First-principles data

Calculations on C21H16O [P-1] with r²SCAN+rVV10 yield a per-atom electron population of the occupied C(2p) states of 2.8, a centre of gravity of the occupied C 2p states with respect to the top of the valence band of -5.05 eV, a per-atom electron population of the occupied H(1s) states of 0.7, a centre of gravity of the occupied H 1s states with respect to the top of the valence band of -5.98 eV, a per-atom electron population of the occupied O(2p) states of 4.1 and a centre of gravity of the occupied O 2p states with respect to the top of the valence band of -5.78 eV.
With r2SCAN, we obtain for Ca8PdSn2 [C2/m] a per-atom electron population of the occupied Pd(4d) states of 9.7, an occupied Pd 4d band center relative to the Fermi level of -2.95 eV, a per-atom electron population of the occupied Sn(5s) states of 1.7, an occupied Sn 5s band center relative to the Fermi level of -7.41 eV, a per-atom electron population of the occupied Sn(5p) states of 4.5 and an occupied Sn 5p band center relative to the Fermi level of -1.97 eV.
With r2SCAN, we obtain for Pb4CdF10 [R-3m] a per-atom electron population of the occupied F(2p) states of 5.6 and a centre of gravity of the occupied F 2p states with respect to the top of the valence band of -2.59 eV.
Calculations on RbGaH2AsO4F3 [C2/c] with r2SCAN yield a per-atom electron population of the occupied H(1s) states of 0.3, a centre of gravity of the occupied H 1s states with respect to the top of the valence band of -6.16 eV, a per-atom electron population of the occupied As(4s) states of 0.6, a centre of gravity of the occupied As 4s states with respect to the top of the valence band of -8.48 eV, a per-atom electron population of the occupied As(4p) states of 1.2 and a centre of gravity of the occupied As 4p states with respect to the top of the valence band of -4.36 eV.
With r²SCAN+rVV10, we obtain for C13H11N3O7 [P2_1] a per-atom electron population of the occupied N(2p) states of 2.5 and a centre of gravity of the occupied N 2p states with respect to the top of the valence band of -7.87 eV.
Calculations on Ba3Mg3Ag8 [Immm] with r2SCAN yield a per-atom electron population of the occupied Ba(5p) states of 6.0, an occupied Ba 5p band center relative to the Fermi level of -13.97 eV, a per-atom electron population of the occupied Ag(4d) states of 9.9 and an occupied Ag 4d band center relative to the Fermi level of -4.94 eV.
Calculations on C30H2F20O4Pt [P-1] with r²SCAN+rVV10 yield a per-atom electron population of the occupied O(2p) states of 4.6, a centre of gravity of the occupied O 2p states with respect to the top of the valence band of -5.40 eV, a per-atom electron population of the occupied F(2p) states of 5.0 and a centre of gravity of the occupied F 2p states with respect to the top of the valence band of -7.12 eV.
Calculations on Cs2TaI4Cl2 [C2/m] with r²SCAN+rVV10 yield a per-atom electron population of the occupied Cs(5p) states of 6.0, a centre of gravity of the occupied Cs 5p states with respect to the top of the valence band of -8.59 eV, a per-atom electron population of the occupied Ta(5d) states of 3.5, a per-atom electron population of the occupied I(5p) states of 5.4, a centre of gravity of the occupied I 5p states with respect to the top of the valence band of -2.58 eV and a per-atom electron population of the occupied Cl(3p) states of 5.4.